First-principles data

Task: estimate the r²SCAN+rVV10 result for CsTlGa2Br8 in R-3.
Answer: electric field gradient Vzz at Ga -0.77 ×10²¹ V/m², EFG asymmetry (Ga) 0.00, size of the Ga NMR quadrupolar coupling CQ 3.19 MHz and highest nuclear quadrupole resonance frequency of gallium 1.60 MHz

Task: estimate the r2SCAN result for NiPt4Au in P4/mmm.
Answer: electric field gradient Vzz at Ni 3.02 ×10²¹ V/m², EFG asymmetry (Ni) 0.00, size of the Ni NMR quadrupolar coupling CQ 11.8 MHz and highest nuclear quadrupole resonance frequency of nickel 5.91 MHz

Q: What does r2SCAN give for La2PdCu2 in C2/m?
A: The electric field gradient Vzz at Pd is -11.2 ×10²¹ V/m², the EFG asymmetry (Pd) is 0.81, the size of the Pd NMR quadrupolar coupling CQ is 179 MHz and the highest nuclear quadrupole resonance frequency of palladium is 48.9 MHz.

Task: estimate the r2SCAN result for CuCr4Se8 in F-43m.
Answer: electric field gradient Vzz at Cu 0.00 ×10²¹ V/m², electric field gradient Vzz at Cr 0.71 ×10²¹ V/m², EFG asymmetry (Cr) 0.00, size of the Cr NMR quadrupolar coupling CQ 2.56 MHz and highest nuclear quadrupole resonance frequency of chromium 1.28 MHz

Task: estimate the r2SCAN result for SrScGe in P4/nmm.
Answer: electric field gradient Vzz at Sr -1.32 ×10²¹ V/m², EFG asymmetry (Sr) 0.00, size of the Sr NMR quadrupolar coupling CQ 9.74 MHz, highest nuclear quadrupole resonance frequency of strontium 1.62 MHz, electric field gradient Vzz at Sc 0.95 ×10²¹ V/m² and EFG asymmetry (Sc) 0.00

Task: estimate the r²SCAN+rVV10 result for Cs2ReBrCl5 in I4mm.
Answer: electric field gradient Vzz at Cs -1.13 ×10²¹ V/m², EFG asymmetry (Cs) 0.20, size of the Cs NMR quadrupolar coupling CQ 0.093 MHz, highest nuclear quadrupole resonance frequency of cesium 0.020 MHz, electric field gradient Vzz at Re 3.01 ×10²¹ V/m² and EFG asymmetry (Re) 0.00

Task: estimate the r2SCAN result for ScRh2Ge in I4/mmm.
Answer: electric field gradient Vzz at Ge -0.39 ×10²¹ V/m², EFG asymmetry (Ge) 0.00, size of the Ge NMR quadrupolar coupling CQ 1.87 MHz and highest nuclear quadrupole resonance frequency of germanium 0.311 MHz

Task: estimate the r2SCAN result for Y3Mg3PdCuZn in P-6.
Answer: electric field gradient Vzz at Pd 9.41 ×10²¹ V/m², EFG asymmetry (Pd) 0.00, size of the Pd NMR quadrupolar coupling CQ 150 MHz, highest nuclear quadrupole resonance frequency of palladium 45.1 MHz, electric field gradient Vzz at Cu 0.93 ×10²¹ V/m² and EFG asymmetry (Cu) 0.00

Task: estimate the r2SCAN result for Eu2LuS3 in P-3m1.
Answer: electric field gradient Vzz at Eu -2.06 ×10²¹ V/m², EFG asymmetry (Eu) 0.00, size of the Eu NMR quadrupolar coupling CQ 45.0 MHz, highest nuclear quadrupole resonance frequency of europium 13.5 MHz, electric field gradient Vzz at Lu 2.41 ×10²¹ V/m² and EFG asymmetry (Lu) 0.00

Task: estimate the r2SCAN result for Ba2Pt2Sn in C2/c.
Answer: electric field gradient Vzz at Ba -13.2 ×10²¹ V/m², EFG asymmetry (Ba) 0.82, size of the Ba NMR quadrupolar coupling CQ 75.0 MHz, highest nuclear quadrupole resonance frequency of barium 41.5 MHz, electric field gradient Vzz at Sn -4.68 ×10²¹ V/m² and EFG asymmetry (Sn) 0.87

Q: What does r2SCAN give for ReGaSi in P4/nmm?
A: The electric field gradient Vzz at Re is -19.3 ×10²¹ V/m², the EFG asymmetry (Re) is 0.00, the size of the Re NMR quadrupolar coupling CQ is 904 MHz, the highest nuclear quadrupole resonance frequency of rhenium is 271 MHz, the electric field gradient Vzz at Ga is -3.62 ×10²¹ V/m² and the EFG asymmetry (Ga) is 0.00.

Task: estimate the r²SCAN+rVV10 result for Sr3Ca2P3 in P6_3/mcm.
Answer: electric field gradient Vzz at Sr -6.49 ×10²¹ V/m², EFG asymmetry (Sr) 0.76, size of the Sr NMR quadrupolar coupling CQ 47.9 MHz, highest nuclear quadrupole resonance frequency of strontium 7.59 MHz, electric field gradient Vzz at Ca 0.33 ×10²¹ V/m² and EFG asymmetry (Ca) 0.00